r2SCAN+U predicts that FePO4·H2O [No. 15] (600 K) has a median free path (heat carriers) of 8.2 nm, a median speed (heat carriers) of 3.3 km/s and a median lifetime (heat carriers) of 2.4 ps.

r2SCAN+rVV10 gives Al0.55Si0.26P0.19O1.82 glass (remark: a learned potential made the glass) a harmonic heat capacity (500 K) of 0.984 J/(g K) and a harmonic heat capacity (600 K) of 1.04 J/(g K).

DFT-HSE06 gives Mg3Sn4GeO8 [Pm] (at 3 GPa) a theoretical smallest direct gap of 1.206 eV.

TM predicts that P substituting for S (site 1 of 2) in AsS [P212121] (1 in 16) has a net spin moment of the cell of 1 μB and a largest spin moment on one atom of 0.309 μB.

DFT-r2SCAN gives open-framework silicon (Si24) (uniaxial ε_[010] = +1.6%, ε_⊥ = 0) an energy relative to the unstrained cell of 3.505 meV/atom and a uniaxial stress, positive in tension of 3.195 GPa.

DFT-r2SCAN gives Mo2N [R-3m] a unscreened plasma energy of free electrons of 4.64 eV, a least unscreened plasma energy over polarisations of 3.90 eV, a lowest plasmon of 13.22 eV, a sunlight absorbed by an opaque piece of 44 %, a daylight through a 10 nm film of 21 % and a width of hyperbolic range of 0.00 eV.

DFT-r2SCAN predicts that NiPtP [No. 31] has a resistivity times mean free path along worst axis of 21.3 ×10⁻¹⁶ Ω m².

r2SCANh gives Ag16Cd8Ge7SeS32 [No. 1] (spin polarisation off) a formation energy of -0.43 eV/atom.

r2SCAN+rVV10 predicts that CdGa4Bi4S [No. 160] has a density of 6.92 g/cm³, an energy above competing phases of 23 meV/atom, a cohesive energy of 2.81 eV/atom and a states at Fermi level of 0.02 per eV per atom.

HSE06 with spin–orbit coupling predicts that Cd4ZnO5 [I4] has a undoped carriers of each sign (600 K) of 2.9e+15 per cm³ and a undoped carriers of each sign (900 K) of 1.7e+17 per cm³.

DFT-HSE06 predicts that a (010)-oriented MgPb2SnSe4 surface [No. 12] (thickness t = 10.4 Å) has a theoretical band gap of 0.71 eV.

DFT-r2SCAN predicts that La2Y3Ag3 [No. 71] has a shear modulus of 17.3 GPa, a Young's modulus of 46.8 GPa, a Poisson ratio of 0.35, a density of 6.64 g/cm³, a hydrostatic bulk modulus of 51.4 GPa and a universal anisotropy index of 0.48.

DFT-r2SCAN gives Sr6Y2Al4O15 [No. 5] an electron Frohlich coupling of 2.77, an electron polaron binding of 148 meV, an electron polaron mass of 0.78 m_e, a hole Frohlich coupling of 7.63 and a mean longitudinal polar phonon of 52 meV.

HSEsol predicts that Cu16Zn7InSn8PTe7Se24 [No. 8] has a density of 5.81 g/cm³ and an energy above competing phases of 23 meV/atom.

DFT-r2SCAN gives NaMgZnBeScSe5 [No. 1] a density of 4.36 g/cm³, an energy above competing phases of 45 meV/atom and a cohesive energy of 3.82 eV/atom.

DFT-HSE06 gives conduction electrons in Tm2Si2O7 (thulium disilicate) [No. 12] a Seebeck coefficient at 600 K (doping 1e+18 per cm³) of -491 μV/K, a Seebeck coefficient at 600 K (doping 1e+19 per cm³) of -295 μV/K and a Seebeck coefficient at 600 K (doping 1e+20 per cm³) of -122 μV/K.

evGW0@r2SCAN gives CdGaSbTe [No. 160] a theoretical smallest direct gap of 0.830 eV.

HISS gives a neutral missing W atom (site 1 of 7) in Ta4NbW11 [No. 115] (supercell of 32 atoms) a density of states within about 0.4 eV of the Fermi level of 0.490 states/eV per atom.

r2SCAN+rVV10 gives a random substitutional alloy of Zr0.476Ti0.524Te2 [No. 164] a formation energy of -0.93 eV/atom.

DFT-HSE06 predicts that Li2ThGeSe4 [No. 10] has a theoretical least direct gap of 1.88 eV, a theoretical band gap with spin-orbit coupling of 1.53 eV and a theoretical least direct gap with spin-orbit coupling of 1.88 eV.

DFT-r2SCAN predicts that Sr6Ge [No. 129] has a density of 2.84 g/cm³, a cohesive energy of 2.33 eV/atom and a states at Fermi level of 0.43 per eV per atom.

DFT-r2SCAN gives Ti2Au3 [P4/nmm] a states at the Fermi level per eV per atom of its element (Ti 3d) of 0.78 and a states at the Fermi level per eV per atom of its element (Au 5d) of 0.048.

r2SCAN+U gives a (110)-oriented inverse spinel nickel aluminate surface [No. 91] (terminated by Al over 2 O) an outer atoms move out from slab middle (Al) of -1.17 Å.

DFT-r2SCAN predicts that Ga3Al11 [Immm] has a unscreened plasma energy of free electrons of 7.50 eV, a least unscreened plasma energy over polarisations of 6.41 eV, a lowest plasmon of 14.79 eV, a plasmonic quality −ε1/ε2 at 633 nm of 1.3, a sunlight absorbed by an opaque piece of 13 % and a daylight through a 10 nm film of 8 %.